According to r2SCAN meta-GGA, Ag3OsI2F6 (C2/m, monoclinic) has a nearest-neighbour Os–F distance of 1.89 Å and a nearest-neighbour Ag–I distance of 2.70 Å. According to r2SCAN meta-GGA, Ca4SiN4 (P21/c, monoclinic) has an energy above the ground-state hull of 0.0 meV/atom, an E_coh per atom of 4.83 eV/atom and a density ρ of 3.04 g/cm3. At the r2SCAN meta-GGA level, Ba4AsSe2I (P2/m) shows a lowest Γ-point phonon frequency excluding acoustic modes (imaginary reported as negative) of 48.43 cm-1. At the r2SCAN meta-GGA level, the Sr 3d core level of tetragonal SrBi2Ta2O9 (reference: strontium, in space group 225) shows an EB measured from E_VBM of 131.24 eV, a core-level shift of -2.96 eV, a core-level shift excluding final-state screening of -4.53 eV and a final-state contribution to the core-level shift of 1.57 eV. According to r²SCAN with spin–orbit coupling, n-type carriers in RbTl(SO4)2 (R32, rhombohedral) has a maximum PF/τ at 300 K of 3.7 ×10¹⁰ W/(m K² s), a maximum PF/τ at 600 K of 5.1 ×10¹⁰ W/(m K² s) and a maximum PF/τ at 900 K of 4.6 ×10¹⁰ W/(m K² s). According to r²SCAN with HSE06 band edges, Be on B's site in Sr6YAl(BO3)6 (R-3) has an emission FWHM at 300 K for electron capture in charge state 0 of 0.74 eV. According to r²SCAN+rVV10, C8H18Cl6N10P6 (P-1, triclinic) has a conduction-band effective mass at 13° from [110] of 1.3 mₑ, a conduction-band effective mass at 13° from the normal to the (001) plane of 3.9 mₑ and a conduction-band effective mass at 3° from [1−10] of 19 mₑ. At the r²SCAN+rVV10 shifted to the HSE06 gap level, Zr3PoCl7 (P1) shows a refractive index in the long-wavelength limit of 2.33, an electronic dielectric constant of 5.42, a refractive index at a wavelength of 589 nm of 2.67, a long-wavelength birefringence of 0.256, a double refraction for 589 nm light of 0.431 and a photon energy at which the direct absorption coefficient reaches 1 μm⁻¹ of 1.21 eV. At the r2SCAN meta-GGA level, CsLa(CO3)2 (C2/c, monoclinic) shows a nearest-neighbour C–O distance of 1.27 Å, a nearest-neighbour La–O distance of 2.45 Å and a nearest-neighbour Cs–O distance of 3.03 Å. At the r2SCAN meta-GGA level, YMg4Ni2 (P42/mnm) shows an atomic volume of 19.1 A^3/atom. According to r²SCAN+U, MnAs2O6 (P-31m, trigonal) has a nearest-neighbour As–O distance of 1.83 Å and a nearest-neighbour Mn–O distance of 2.22 Å. According to SOGGA, In3Ga2Sb5 (Cm, monoclinic) has a theoretical energy gap between occupied and unoccupied states of 0.034 eV. According to r²SCAN+rVV10, Cs3Ag2CaCl9 (P-3m1) has an atomic volume of 28.0 A^3/atom. At the r²SCAN+rVV10 shifted to the HSE06 gap level, HgAsBr (P21/m, monoclinic) shows a refractive index in the long-wavelength limit of 2.63, an electronic dielectric constant of 6.91, a refractive index at a wavelength of 589 nm of 2.99, a long-wavelength birefringence of 0.623, a double refraction for 589 nm light of 1.056 and a photon energy at which the direct absorption coefficient reaches 1 μm⁻¹ of 2.02 eV. At the r2SCAN meta-GGA level, the neutral Sn vacancy (VSn) in MnCo2Sn (P4/mmm, tetragonal) (32 atoms/cell) shows a mean outward displacement of first-shell atoms from the defect site of -0.098 Å and a maximum host-atom displacement Δr_max of 0.206 Å. According to r2SCAN meta-GGA, MgMnCo (P4mm) has a resistivity × MFP, worst axis of 669 ×10⁻¹⁶ Ω m². According to r2SCAN meta-GGA, La3Pd2Zn9 (Immm, orthorhombic) has an ε2 at 0.5 eV excluding the intraband (Drude) term of 104, an ε2 at 0.75 eV excluding the intraband (Drude) term of 74, an ε2 at 1 eV excluding the intraband (Drude) term of 51, an ε2 at 1.25 eV excluding the intraband (Drude) term of 35, an ε2 at 1.5 eV excluding the intraband (Drude) term of 25 and an ε2 at 2 eV excluding the intraband (Drude) term of 16. At the r2SCAN meta-GGA level, α-La2WO6 (010) (terminated by O over 2 O, from the bulk band edges) shows a surface electron affinity (EA) of 3.23 eV. According to r2SCAN meta-GGA, orthorhombic NaTaO3 (Pnma, orthorhombic) has an electronic dielectric constant of 4.75, an index of refraction of 2.18, a n_max − n_min of 0.015, a reflectance in the transparent region below the gap of 0.138, an electronic polarizability αe of 7.76 Å³ per formula unit and a highest polar LO phonon frequency of 843 cm-1. According to r²SCAN+rVV10, Sb4As2Se3 (C2/m, monoclinic) has a per-atom electron population of the occupied Sb(5s) states of 1.9, a barycentre of the filled part of the Sb 5s band referenced to the Fermi energy of -9.03 eV, a per-atom electron population of the occupied Sb(5p) states of 2.7, a per-atom electron population of the occupied As(4s) states of 1.8, a barycentre of the filled part of the As 4s band referenced to the Fermi energy of -10.67 eV and a per-atom electron population of the occupied As(4p) states of 3.5. According to r²SCAN+U, Zn3In2Te6 (R3, rhombohedral) has an atomic volume of 32.3 A^3/atom. At the HSE06 with spin–orbit coupling level, holes in CaPdP2O7 (Imma, orthorhombic) shows a maximum PF/τ at 300 K of 27 ×10¹⁰ W/(m K² s), a maximum PF/τ at 600 K of 37 ×10¹⁰ W/(m K² s) and a maximum PF/τ at 900 K of 43 ×10¹⁰ W/(m K² s). According to r2SCAN meta-GGA, SrMo2Ge2C (P4/mmm, tetragonal) has a strontium electric field gradient (Vzz) of -4.75 ×10²¹ V/m², an electric field gradient asymmetry η at the strontium nucleus of 0.00, a magnitude of CQ(Sr) of 35.0 MHz, a frequency of the uppermost Sr NQR line of 5.83 MHz, a molybdenum electric field gradient (Vzz) of 17.4 ×10²¹ V/m² and an electric field gradient asymmetry η at the molybdenum nucleus of 0.68. According to DFT-LDA, half-Heusler TiCoAs has a me* of 0.98 mₑ. According to r2SCAN meta-GGA, Zr2GaP (P21/m, monoclinic) has an ε2 at 0.5 eV excluding the intraband (Drude) term of 54, an ε2 at 0.75 eV excluding the intraband (Drude) term of 43, an ε2 at 1 eV excluding the intraband (Drude) term of 36, an ε2 at 1.25 eV excluding the intraband (Drude) term of 30, an ε2 at 1.5 eV excluding the intraband (Drude) term of 25 and an ε2 at 2 eV excluding the intraband (Drude) term of 19. According to r2SCAN meta-GGA, Ni14IrSn (Amm2) has a magnetic moment at the Ir site of 0.37 μB. At the r²SCAN+U and HSE06 level, Ca2NiTe4O10Cl2 (P-1) shows a strongest IR peak position of 285 cm-1, an intensity of the strongest infrared line of 1906 km/mol, a total infrared absorption intensity of 12355 km/mol and a highest polar LO phonon frequency of 827 cm-1. According to r2SCAN meta-GGA, Rb2YZn3F12 (R-3m) has an ε2 at 0.5 eV excluding the intraband (Drude) term of 12, an ε2 at 0.75 eV excluding the intraband (Drude) term of 1.4, an ε2 at 1 eV excluding the intraband (Drude) term of 0.32, an ε2 at 1.25 eV excluding the intraband (Drude) term of 0.21, an ε2 at 1.5 eV excluding the intraband (Drude) term of 0.15 and an ε2 at 2 eV excluding the intraband (Drude) term of 0.36. According to r²SCAN+U, Cu2Fe2Mo3O12 (Pbcn) has a heat of formation of -1.63 eV/atom. According to r2SCAN meta-GGA, PdNi6 (R-3m, rhombohedral) (in the unit cell of FeNi6) has a total magnetic moment per atom of 0.66 μB per atom. At the r²SCAN+rVV10 level, I41/a SrZnF4 (001)/F-43m GaP (100) shows a work of separation W_sep of 0.996 J m⁻², a shortest nearest-neighbour distance across the interface of 2.07 Å and a dipole-induced potential shift at the interface of -1.82 eV. According to r²SCAN+rVV10, Cs6HI2Cl3 (C2/m, monoclinic) has a nearest-neighbour Cs–Cl distance of 3.41 Å, a nearest-neighbour Cs–H distance of 3.45 Å and a nearest-neighbour Cs–I distance of 3.72 Å.